Computed values

La2Mo2Si2C (C2/m) by r2SCAN → magnitude of C$_{Q}$(Mo) 4.28 MHz, highest Mo NQR frequency 1.16 MHz, V$_{zz}$ at the Si nucleus 3.39 ×10²¹ V/m², EFG asymmetry parameter η at the Si site 0.10, V$_{zz}$ at the C nucleus -2.96 ×10²¹ V/m², EFG asymmetry parameter η at the C site 0.55
FeNiAl$_{2}$ (P4/mmm), (100) face, FeAl-terminated, with NiAl beneath by r2SCAN → vacuum work function 4.66 eV
P$\bar{3}$m1 Ti$_{2}$O(01$\bar{1}$1)/Pnnm RuAs$_{2}$(010) by r2SCAN+rVV10 (remark: this method failed a lab check: work of separation) → interfacial work of separation 2.55 J m⁻²
K$_{2}$Na$_{2}$IO$_{6}$ (C2/m) by r2SCAN → E above hull 80 meV/atom, cohesive energy 3.24 eV/atom, D$_{calc}$ 3.32 g cm⁻³, formation enthalpy with spin-orbit coupling -1.218 eV/atom
CdZn4S5 (Imm2) by an optimally tuned hybrid (PBE-based, with a spin-orbit correction) → theoretical direct–fundamental bandgap difference (optimally tuned hybrid functional) 0.00 eV
Mo3Rh (Immm) by PBEsol → frequency of the lowest Γ-point optical mode (negative values denote imaginary frequencies) 97.55 1/cm
SrHI$_{3}$O$_{9}$ (P2$_{1}$/c) by SCAN → enthalpy of formation -0.97 eV/atom
FeGa$_{6}$Ge$_{2}$ (P$\bar{6}$2m) by r2SCAN+DMFT at 600 K with a fixed double counting, paramagnetic → band gap of the paramagnetic state from DMFT 0.0 eV, ratio of the DMFT effective mass to the band mass 1.30, Sommerfeld coefficient γ per formula unit from DMFT 11.9 mJ/(mol K²), largest unscreened (instantaneous) local moment along one axis within DMFT 1.78 μ_B, largest persistent on-site moment along one axis in the paramagnetic DMFT solution 0.47 μ_B
ordered W$_{0.5}$Mo$_{0.5}$Ru (Cmmm) by PET-OMAD-S (machine-learned potential) → frequency of the lowest Γ-point optical mode (negative values denote imaginary frequencies) 64.57 1/cm
MnSn$_{4}$TeSe$_{4}$ (I4/m) by MACE-MPA-0 (machine-learned potential) → enthalpy of formation -0.38 eV/atom
Pr$_{2}$O$_{2}$Te (I4/mmm) by r2SCAN → m$_{e}$* (DOS) 6.6 m_0, N$_{c}$ at 300 K 4.3e+20 cm^-3, energy offset of the second conduction band from the first 1.14 eV, hole effective mass m$_{h}$* 0.53 m_0, m*$_{DOS}$,h 2.8 m_0, N$_{v}$ at 300 K 1.1e+20 cm^-3
C15 NbCo2 (Fd-3m), at 300 K by r2SCAN → median MFP of heat-carrying phonons 20 nm, median group velocity of heat-carrying phonons 2.2 km s⁻¹, median phonon lifetime (heat-carrying modes) 11 ps
NaCu$_{2}$PaCl$_{8}$ (P$\bar{1}$) by HSE06 → theoretical 1L band gap 2.08 eV
TiVInC (P6$_{3}$mc) by PET-OMat-S (machine-learned potential) → enthalpy of formation -0.54 eV/atom
Fe2Ge3 (P-4c2) by optB86b-vdW → theoretical bandgap energy 0.13 eV
Mn$_{2}$Cu$_{4}$InSn (R$\bar{3}$m) by r2SCAN → unscreened free-carrier plasma energy ħω_p 6.53 eV, minimum Drude plasma frequency over polarization directions 6.40 eV, lowest-energy plasmon 13.45 eV, negative of the ratio of the real to the imaginary part of the permittivity at 633 nm 0.08, fraction of incident sunlight absorbed by an opaque specimen 40 %, visible light transmittance of a 10 nm film 31 %